At the r2SCAN level, Cu7As [Fm-3m] shows an imaginary part of the interband dielectric function at 0.5 eV of 109, an imaginary part of the interband dielectric function at 0.75 eV of 94, an imaginary part of the interband dielectric function at 1 eV of 71, an imaginary part of the interband dielectric function at 1.25 eV of 38, an imaginary part of the interband dielectric function at 1.5 eV of 21 and an imaginary part of the interband dielectric function at 2 eV of 12.
At the r2SCAN level, rutile PtO2 shows an imaginary part of the interband dielectric function at 0.5 eV of 4.2, an imaginary part of the interband dielectric function at 0.75 eV of 2.0, an imaginary part of the interband dielectric function at 1 eV of 1.2, an imaginary part of the interband dielectric function at 1.25 eV of 0.90, an imaginary part of the interband dielectric function at 1.5 eV of 0.80 and an imaginary part of the interband dielectric function at 2 eV of 1.4.
According to r2SCAN, orthorhombic SrCu6Ga6 [Immm] has an imaginary part of the interband dielectric function at 3 eV of 13 and an imaginary part of the interband dielectric function at 5 eV of 7.3.
At the r2SCAN level, orthorhombic Sc3CuC4 [Immm] shows an imaginary part of the interband dielectric function at 0.5 eV of 32, an imaginary part of the interband dielectric function at 0.75 eV of 27, an imaginary part of the interband dielectric function at 1 eV of 24, an imaginary part of the interband dielectric function at 1.25 eV of 17, an imaginary part of the interband dielectric function at 1.5 eV of 13 and an imaginary part of the interband dielectric function at 2 eV of 10.